First-principles data

crystal, method, result
cubic NaCl(100) on top of tetragonal CuInSe2(110), r2SCAN+rVV10, ideal work of separation (W_sep) 0.30 J m⁻²; minimum atom–atom distance between film and substrate 2.70 Å; interface dipole -1.38 eV
cubic TaIr3(111) on top of hexagonal Ru(0001), r2SCAN+rVV10, ideal work of separation (W_sep) 6.12 J m⁻²; minimum atom–atom distance between film and substrate 2.67 Å; work function difference (TaIr3 minus Ru) 0.351 eV
orthorhombic PbBr2(100) on top of orthorhombic Ca2Si(100), r2SCAN+rVV10, ideal work of separation (W_sep) 1.15 J m⁻²; minimum atom–atom distance between film and substrate 2.82 Å; interface dipole 2.59 eV
hexagonal Hf(10-10) on top of cubic HfN(100), r2SCAN+rVV10, ideal work of separation (W_sep) 3.34 J m⁻²; minimum atom–atom distance between film and substrate 2.35 Å; work function difference (Hf minus HfN) 1.61 eV